{"formula": "Sc2ZnP", "sg": "Amm2, No. 38", "xc": "r²SCAN", "energy above hull (E_hull) [meV per atom]": 97, "cohesion energy [eV atom⁻¹]": 4.18, "DOS(EF) [per eV per atom]": 0.59, "band value of the electronic specific heat coefficient [mJ/(mol K²)]": 5.56, "density [g/cm3]": 4.32}
{"formula": "BaRh2Si2", "sg": "P2_1/c, No. 14", "xc": "r²SCAN", "energy above hull (E_hull) [meV per atom]": 0.0, "cohesion energy [eV atom⁻¹]": 5.41, "DOS(EF) [per eV per atom]": 0.32, "band value of the electronic specific heat coefficient [mJ/(mol K²)]": 3.80, "density [g/cm3]": 6.49}
{"formula": "La5Mg4Ga4", "sg": "I4/m, No. 87", "xc": "r²SCAN", "energy above hull (E_hull) [meV per atom]": 49, "cohesion energy [eV atom⁻¹]": 3.37, "DOS(EF) [per eV per atom]": 0.63, "band value of the electronic specific heat coefficient [mJ/(mol K²)]": 19.2, "density [g/cm3]": 5.13}
{"formula": "V2CrGe", "sg": "P4_2/mmc, No. 131", "xc": "r²SCAN", "energy above hull (E_hull) [meV per atom]": 19, "cohesion energy [eV atom⁻¹]": 4.47, "DOS(EF) [per eV per atom]": 0.53, "band value of the electronic specific heat coefficient [mJ/(mol K²)]": 4.96, "density [g/cm3]": 7.26}
{"formula": "DyMn2Ge2", "sg": "I4/mmm, No. 139", "xc": "r²SCAN", "energy above hull (E_hull) [meV per atom]": 0.0, "DOS(EF) [per eV per atom]": 0.50, "band value of the electronic specific heat coefficient [mJ/(mol K²)]": 5.85, "density [g/cm3]": 7.72, "non-4f contribution to the total magnetic moment [μB per formula unit]": 0.00}
{"formula": "MoPd9Cu2", "sg": "P4/mmm", "xc": "r²SCAN", "energy above hull (E_hull) [meV per atom]": 44, "cohesion energy [eV atom⁻¹]": 4.25, "DOS(EF) [per eV per atom]": 0.93, "band value of the electronic specific heat coefficient [mJ/(mol K²)]": 26.3, "density [g/cm3]": 11.34}
{"formula": "Ca2Cu2Zn", "sg": "Immm, No. 71", "xc": "r²SCAN", "energy above hull (E_hull) [meV per atom]": 2, "cohesion energy [eV atom⁻¹]": 2.86, "DOS(EF) [per eV per atom]": 0.57, "band value of the electronic specific heat coefficient [mJ/(mol K²)]": 6.75, "density [g/cm3]": 4.38}
{"formula": "Pt2Ni2CuRu3", "sg": "Fmmm, No. 69", "case": "(001) in-plane biaxial strain of +2%", "xc": "PBEsol+DMFT", "Sommerfeld constant [mJ/(mol K²)]": 46.424}
{"formula": "CaSb3", "sg": "P-1, No. 2", "xc": "r2SCAN+rVV10", "energy above hull (E_hull) [meV per atom]": 15, "cohesion energy [eV atom⁻¹]": 3.18, "DOS(EF) [per eV per atom]": 0.05, "band value of the electronic specific heat coefficient [mJ/(mol K²)]": 0.44, "density [g/cm3]": 5.65, "formation energy E_f calculated with spin–orbit coupling (SOC) [eV atom⁻¹]": -0.534}
{"formula": "BiInGa2S6", "sg": "C2/c, No. 15", "xc": "r²SCAN", "Cv (T = 50 K) [J/(mol K)]": 75, "Cv (T = 100 K) [J/(mol K)]": 143, "Cv (T = 200 K) [J/(mol K)]": 207, "Cv (T = 298 K) [J/(mol K)]": 228, "Cv (T = 600 K) [J/(mol K)]": 244, "Cv (T = 1000 K) [J/(mol K)]": 247}
{"formula": "Ir2P", "sg": "Fm-3m, No. 225", "xc": "r²SCAN", "Cv (T = 50 K) [J/(mol K)]": 18.6, "Cv (T = 100 K) [J/(mol K)]": 40.8, "Cv (T = 200 K) [J/(mol K)]": 60.9, "Cv (T = 298 K) [J/(mol K)]": 67.8, "Cv (T = 600 K) [J/(mol K)]": 72.9, "Cv (T = 1000 K) [J/(mol K)]": 74.1}
{"formula": "GeSi2P4", "sg": "P-42m, No. 111", "xc": "r²SCAN", "energy above hull (E_hull) [meV per atom]": 51, "cohesion energy [eV atom⁻¹]": 3.91, "DOS(EF) [per eV per atom]": 0.009, "band value of the electronic specific heat coefficient [mJ/(mol K²)]": 0.14, "density [g/cm3]": 3.11}